crystal	space group	theory	electron Fröhlich coupling constant	electron polaron binding energy [meV]	conduction-band polaron mass [m0]	dimensionless Fröhlich hole–phonon coupling constant	hole polaron binding energy [meV]	m$_{pol}$ (holes) [m0]
In2Te2S	I41md	r²SCAN+rVV10 and r²SCAN	0.794	15	0.27	1.24	24	0.64